Calculations on Ti3AuC in Pm-3m with r2SCAN yield a real part of the dielectric constant at a wavelength of 633 nm of 13 and an ε2 at 633 nm of 30. With r²SCAN+rVV10, we obtain for GeSn2Te3 in #71 a real part of the dielectric constant at a wavelength of 633 nm of -32 and an ε2 at 633 nm of 40. With r2SCAN, we obtain for PdRhSnZr in #216 a real part of the dielectric constant at a wavelength of 633 nm of 10 and an ε2 at 633 nm of 14. With r2SCAN, we obtain for As5La3Ti in #193 a real part of the dielectric constant at a wavelength of 633 nm of 7.1 and an ε2 at 633 nm of 17. With r2SCAN, we obtain for Fe2MnAl in P4/mmm a real part of the dielectric constant at a wavelength of 633 nm of -5.0 and an ε2 at 633 nm of 23. With r2SCAN, we obtain for Al2AuPd8 in #12 a real part of the dielectric constant at a wavelength of 633 nm of -9.0 and an ε2 at 633 nm of 18. Calculations on Ge2RuSc2 in #127 with r2SCAN yield a real part of the dielectric constant at a wavelength of 633 nm of 9.6 and an ε2 at 633 nm of 18. Calculations on AgAlAu4Zn2 in #166 with r2SCAN yield a real part of the dielectric constant at a wavelength of 633 nm of -15 and an ε2 at 633 nm of 17. With r2SCAN, we obtain for Y2Pt4Al3Sn in P-4m2 a real part of the dielectric constant at a wavelength of 633 nm of -5.5 and an ε2 at 633 nm of 13. Calculations on Al5Ni3Zr2 in #36 with r2SCAN yield a real part of the dielectric constant at a wavelength of 633 nm of 0.49 and an ε2 at 633 nm of 22. Calculations on CaNNiSi in #129 with r2SCAN yield a real part of the dielectric constant at a wavelength of 633 nm of 4.6 and an ε2 at 633 nm of 6.1. With r2SCAN, we obtain for AlCoRuSi in #47 a real part of the dielectric constant at a wavelength of 633 nm of 9.0 and an ε2 at 633 nm of 17.